Simulation summary

Ag-Sn compound AgSn (Pm$\bar{3}$m) by DFT-PBEsol → DOS within ~0.2 eV of E$_F$ 0.356 states/eV per atom, average Fermi velocity 12.12 10⁵ m/s
Cs-Cd-Bi compound CsCdBi (P4/nmm) by hybrid DFT (HSE06) → DOS within ~0.2 eV of E$_F$ 0.071 states/eV per atom